DFT results

HSE06 + spin-orbit coupling predicts that CB electrons in orthorhombic MgO4PtZn [Imma] has a thermoelectric power at 600 K and a carrier density of 1e+18 cm⁻³ of -524 μV/K, a thermoelectric power at 600 K and a carrier density of 1e+19 cm⁻³ of -331 μV/K, a thermoelectric power at 600 K and a carrier density of 1e+20 cm⁻³ of -179 μV/K and a thermoelectric power at 600 K and a carrier density of 1e+21 cm⁻³ of -101 μV/K. HSE06 + spin-orbit coupling predicts that electrons in AgCd2InSe4 [I-42m] has a thermoelectric power at 600 K and a carrier density of 1e+18 cm⁻³ of -303 μV/K and a thermoelectric power at 600 K and a carrier density of 1e+19 cm⁻³ of -131 μV/K. r2SCAN + spin-orbit coupling predicts that CB electrons in monoclinic ordered AgGaTe0.5Se1.5 [C2] has a thermoelectric power at 600 K and a carrier density of 1e+18 cm⁻³ of -294 μV/K, a thermoelectric power at 600 K and a carrier density of 1e+19 cm⁻³ of -126 μV/K and a thermoelectric power at 600 K and a carrier density of 1e+20 cm⁻³ of -42 μV/K. r2SCAN + spin-orbit coupling predicts that CB electrons in monoclinic La4S4Te3 [C2/m] has a thermoelectric power at 600 K and a carrier density of 1e+18 cm⁻³ of -697 μV/K, a thermoelectric power at 600 K and a carrier density of 1e+19 cm⁻³ of -499 μV/K, a thermoelectric power at 600 K and a carrier density of 1e+20 cm⁻³ of -300 μV/K and a thermoelectric power at 600 K and a carrier density of 1e+21 cm⁻³ of -94 μV/K. HSE06 + spin-orbit coupling gives CB electrons in triclinic CdHg2O6S [P-1] a thermoelectric power at 600 K and a carrier density of 1e+18 cm⁻³ of -494 μV/K, a thermoelectric power at 600 K and a carrier density of 1e+19 cm⁻³ of -299 μV/K and a thermoelectric power at 600 K and a carrier density of 1e+20 cm⁻³ of -125 μV/K. HSE06 + spin-orbit coupling predicts that holes in rhombohedral ordered In0.5Al0.5As [R3m] has a thermoelectric power at 600 K and a carrier density of 1e+18 cm⁻³ of 516 μV/K, a thermoelectric power at 600 K and a carrier density of 1e+19 cm⁻³ of 325 μV/K, a thermoelectric power at 600 K and a carrier density of 1e+20 cm⁻³ of 172 μV/K and a thermoelectric power at 600 K and a carrier density of 1e+21 cm⁻³ of 67 μV/K. r2SCAN + spin-orbit coupling gives holes in AgPS [Pnma] (remark: The undoped crystal's own electrons and holes change the coefficient by 10 μV/K or more up to 10¹⁹ per cm³ at 600 K and up to 10²⁰ at 900 K, and the second set's often at heavier doping and lower temperature too. Those values, of which some even have their sign reversed, hang on the gap, and on giving electrons and holes the same relaxation time. r2SCAN usually makes a gap too narrow. HSE06 gives these bands a gap of 0.89 eV) a thermoelectric power at 600 K and a carrier density of 1e+18 cm⁻³ of -1 μV/K, a thermoelectric power at 600 K and a carrier density of 1e+19 cm⁻³ of 253 μV/K, a thermoelectric power at 600 K and a carrier density of 1e+20 cm⁻³ of 146 μV/K and a thermoelectric power at 600 K and a carrier density of 1e+21 cm⁻³ of 51 μV/K. r2SCAN + spin-orbit coupling gives electrons in YMgGa [P-62m] (remark: The undoped crystal's own electrons and holes change the coefficient by 10 μV/K or more up to 10²¹ per cm³ at 300 K, up to 10²¹ at 600 K and up to 10²¹ at 900 K, and the second set's often at heavier doping and lower temperature too. Those values hang on the overlap, and on giving electrons and holes the same relaxation time. r2SCAN can close a real gap. HSE06 gives these bands no gap) a thermoelectric power at 600 K and a carrier density of 1e+18 cm⁻³ of -30 μV/K, a thermoelectric power at 600 K and a carrier density of 1e+19 cm⁻³ of -30 μV/K, a thermoelectric power at 600 K and a carrier density of 1e+20 cm⁻³ of -34 μV/K and a thermoelectric power at 600 K and a carrier density of 1e+21 cm⁻³ of -53 μV/K. r2SCAN + spin-orbit coupling predicts that holes in cubic BaInNbO6Sr [F-43m] has a thermoelectric power at 600 K and a carrier density of 1e+18 cm⁻³ of 818 μV/K, a thermoelectric power at 600 K and a carrier density of 1e+19 cm⁻³ of 620 μV/K, a thermoelectric power at 600 K and a carrier density of 1e+20 cm⁻³ of 422 μV/K and a thermoelectric power at 600 K and a carrier density of 1e+21 cm⁻³ of 227 μV/K. r2SCAN + spin-orbit coupling predicts that holes in monoclinic tritin octafluoride (Sn3F8) [P21/c] has a thermoelectric power at 600 K and a carrier density of 1e+18 cm⁻³ of 760 μV/K, a thermoelectric power at 600 K and a carrier density of 1e+19 cm⁻³ of 562 μV/K, a thermoelectric power at 600 K and a carrier density of 1e+20 cm⁻³ of 364 μV/K and a thermoelectric power at 600 K and a carrier density of 1e+21 cm⁻³ of 170 μV/K. r2SCAN + spin-orbit coupling predicts that holes in rhombohedral boron subphosphide (B6P) [R-3m] has a thermoelectric power at 600 K and a carrier density of 1e+18 cm⁻³ of 731 μV/K, a thermoelectric power at 600 K and a carrier density of 1e+19 cm⁻³ of 533 μV/K, a thermoelectric power at 600 K and a carrier density of 1e+20 cm⁻³ of 336 μV/K and a thermoelectric power at 600 K and a carrier density of 1e+21 cm⁻³ of 147 μV/K. r2SCAN + spin-orbit coupling gives holes in trigonal La6MgS14Sn2 [P3] a thermoelectric power at 600 K and a carrier density of 1e+18 cm⁻³ of 608 μV/K, a thermoelectric power at 600 K and a carrier density of 1e+19 cm⁻³ of 411 μV/K, a thermoelectric power at 600 K and a carrier density of 1e+20 cm⁻³ of 227 μV/K and a thermoelectric power at 600 K and a carrier density of 1e+21 cm⁻³ of 91 μV/K.